Simulation summary

According to r²SCAN, LiAcNp2N4 in Cmcm has a Vzz at the Li nucleus of 0.04 ×10²¹ V/m², an EFG asymmetry parameter η at the Li site of 0.42, a magnitude of e²qQ/h at the Li site of 0.040 MHz, a highest zero-field quadrupole resonance frequency of the Li nuclei of 0.021 MHz, a Vzz at the Ac nucleus of -10.4 ×10²¹ V/m² and an EFG asymmetry parameter η at the Ac site of 0.26.

At the r²SCAN level, CaLaON in R3m shows a Vzz at the N nucleus of 1.30 ×10²¹ V/m², an EFG asymmetry parameter η at the N site of 0.00, a magnitude of e²qQ/h at the N site of 0.644 MHz and a highest zero-field quadrupole resonance frequency of the N nuclei of 0.483 MHz.

According to r²SCAN, ZrRhPdZn in I4̄m2 has a Vzz at the Zr nucleus of -1.37 ×10²¹ V/m², an EFG asymmetry parameter η at the Zr site of 0.00, a magnitude of e²qQ/h at the Zr site of 5.81 MHz, a highest zero-field quadrupole resonance frequency of the Zr nuclei of 1.74 MHz, a Vzz at the Rh nucleus of 1.98 ×10²¹ V/m² and an EFG asymmetry parameter η at the Rh site of 0.00.

According to r²SCAN, Ta4GeC2As in P-6m2 has a Vzz at the Ge nucleus of -9.43 ×10²¹ V/m², an EFG asymmetry parameter η at the Ge site of 0.00, a magnitude of e²qQ/h at the Ge site of 44.7 MHz, a highest zero-field quadrupole resonance frequency of the Ge nuclei of 7.45 MHz, a Vzz at the C nucleus of 0.07 ×10²¹ V/m² and an EFG asymmetry parameter η at the C site of 0.00.

At the r²SCAN level, Ag2Zn7Al2 in C2/m shows a Vzz at the Ag nucleus of 3.55 ×10²¹ V/m², an EFG asymmetry parameter η at the Ag site of 0.07, a Vzz at the Al nucleus of 1.43 ×10²¹ V/m², an EFG asymmetry parameter η at the Al site of 0.02, a magnitude of e²qQ/h at the Al site of 5.06 MHz and a highest zero-field quadrupole resonance frequency of the Al nuclei of 1.52 MHz.

At the r2SCAN+U level, NaFe₂(HPO₄)(PO₄) in P1̄ shows a Vzz at the Na nucleus of -0.51 ×10²¹ V/m², an EFG asymmetry parameter η at the Na site of 0.28, a magnitude of e²qQ/h at the Na site of 1.28 MHz, a highest zero-field quadrupole resonance frequency of the Na nuclei of 0.648 MHz, a Vzz at the H nucleus of 2.54 ×10²¹ V/m² and an EFG asymmetry parameter η at the H site of 0.14.

At the r²SCAN level, La₈CoNiIr₂ in Cmmm shows a Vzz at the Co nucleus of -7.99 ×10²¹ V/m², an EFG asymmetry parameter η at the Co site of 0.24, a magnitude of e²qQ/h at the Co site of 81.2 MHz, a highest zero-field quadrupole resonance frequency of the Co nuclei of 17.3 MHz, a Vzz at the Ni nucleus of -6.83 ×10²¹ V/m² and an EFG asymmetry parameter η at the Ni site of 0.60.

At the r²SCAN level, AgTa₃O₈ in P2₁/c shows a Vzz at the Ag nucleus of -2.94 ×10²¹ V/m² and an EFG asymmetry parameter η at the Ag site of 0.67.

At the r2SCAN+U level, Sr₃LaFe₂O₈ in Amm2 shows a Vzz at the La nucleus of -14.0 ×10²¹ V/m², an EFG asymmetry parameter η at the La site of 0.07, a magnitude of e²qQ/h at the La site of 70.0 MHz and a highest zero-field quadrupole resonance frequency of the La nuclei of 15.0 MHz.

At the r²SCAN level, Ta₂MoB₆ in P6/mmm shows a Vzz at the Ta nucleus of 11.4 ×10²¹ V/m², an EFG asymmetry parameter η at the Ta site of 0.01, a magnitude of e²qQ/h at the Ta site of 877 MHz, a highest zero-field quadrupole resonance frequency of the Ta nuclei of 188 MHz, a Vzz at the Mo nucleus of 1.49 ×10²¹ V/m² and an EFG asymmetry parameter η at the Mo site of 0.10.

According to r²SCAN, La₃Pt₂AuIn₃ in P6̄2m has a Vzz at the La nucleus of -6.86 ×10²¹ V/m², a magnitude of e²qQ/h at the La site of 34.2 MHz, a highest zero-field quadrupole resonance frequency of the La nuclei of 7.31 MHz, a Vzz at the In nucleus of -6.91 ×10²¹ V/m² and an EFG asymmetry parameter η at the In site of 0.19.

At the r²SCAN level, Tb₂Au₂In in P4/mbm shows a Vzz at the In nucleus of 6.94 ×10²¹ V/m², an EFG asymmetry parameter η at the In site of 0.00, a magnitude of e²qQ/h at the In site of 130 MHz and a highest zero-field quadrupole resonance frequency of the In nuclei of 21.6 MHz.

According to r²SCAN, Ba₂Sr₂Sn₁₅ in R3̄m has a Vzz at the Ba nucleus of 3.89 ×10²¹ V/m², an EFG asymmetry parameter η at the Ba site of 0.00, a magnitude of e²qQ/h at the Ba site of 22.2 MHz, a highest zero-field quadrupole resonance frequency of the Ba nuclei of 11.1 MHz, a Vzz at the Sr nucleus of 3.30 ×10²¹ V/m² and an EFG asymmetry parameter η at the Sr site of 0.00.

According to r²SCAN, W₂Rh₉Cu in P4/mmm has a Vzz at the W nucleus of 0.31 ×10²¹ V/m², an EFG asymmetry parameter η at the W site of 0.00, a Vzz at the Cu nucleus of 1.15 ×10²¹ V/m², an EFG asymmetry parameter η at the Cu site of 0.00, a magnitude of e²qQ/h at the Cu site of 6.11 MHz and a highest zero-field quadrupole resonance frequency of the Cu nuclei of 3.06 MHz.

According to r²SCAN, CaMg₃Ga₂ in C2/m has a Vzz at the Ca nucleus of 0.95 ×10²¹ V/m², an EFG asymmetry parameter η at the Ca site of 0.44, a magnitude of e²qQ/h at the Ca site of 0.937 MHz and a highest zero-field quadrupole resonance frequency of the Ca nuclei of 0.197 MHz.

According to r²SCAN, Ti4PtN2 in Cmcm has a Vzz at the N nucleus of 0.16 ×10²¹ V/m², an EFG asymmetry parameter η at the N site of 0.94, a magnitude of e²qQ/h at the N site of 0.080 MHz and a highest zero-field quadrupole resonance frequency of the N nuclei of 0.078 MHz.